DFT results

VO (Pbcm), (110) surface | r2SCAN | work function: 3.12 eV
K2CaCdSb2 (P-4m2, #115) | HSE06 | computed least direct gap: 1.37 eV | computed band gap with spin-orbit coupling: 1.19 eV | computed least direct gap with spin-orbit coupling: 1.19 eV
Cmcm ScSi(001) on R-3m Bi2Te2Se(0001) | r2SCAN+rVV10 (remark: this method failed a lab check: work of separation) | work of separation: 0.65 J/m²
K2CaSnBr6 (R3, #146) | r2SCAN+rVV10 | electrons per atom (filled shells, K 3p): 6.0 | band centre from the valence band top (filled shells, K 3p): -12.69 eV | electrons per atom (filled shells, Sn 5s): 2.0 | band centre from the valence band top (filled shells, Sn 5s): -4.70 eV | electrons per atom (filled shells, Sn 5p): 1.4 | electrons per atom (filled shells, Br 4p): 5.6
ordered MgGe0.5Si0.5N2 (Pmn21, #31), H interstitial (H_i), under the most favorable growth conditions for the defect | r2SCAN with HSE06 band edges | formation energy with Fermi level at valence band top (charge +1): -0.60 eV | formation energy with Fermi level at valence band top (charge -1): 4.96 eV
HfZrSi (Fmmm, #69) | r2SCAN | field gradient Vzz (Hf): -5.71 ×10²¹ V/m² | field gradient's asymmetry (Hf): 0.90 | quadrupole coupling size (Hf): 466 MHz | highest NQR line (Hf): 91.0 MHz | field gradient Vzz (Zr): 4.18 ×10²¹ V/m² | field gradient's asymmetry (Zr): 0.18
CoPt8 (I4/mmm) | optB86b-vdW | magnetic moment: 0.43 μB/atom
Bi4O4TeSe (Cmmm) | PET-OMAD-S (machine-learned potential) | volume: 19.1 Å³/atom
Ba4GaTaO8 (Cmmm, #65) | r2SCAN | energy above hull: 0.0 meV/atom | cohesive energy: 5.96 eV/atom | density: 7.02 g/cm³ | formation energy with spin-orbit coupling: -2.982 eV/atom
Ta5Ge3 (I4/mcm, #140) | r2SCAN | states at Fermi level with spin-orbit coupling: 0.32 per eV per atom
AgFe2IO6 (R3, #146) | r2SCAN+rVV10 | volume: 12.0 Å³/atom
Al2.5B1.5C3 (R-3m, #166), random solid solution | r2SCAN (remark: The cell didn't keep the structure that is given, since its atoms moved up to 1.0 Å from their sites, so its values are those of a distorted form) | formation energy: 0.05 eV/atom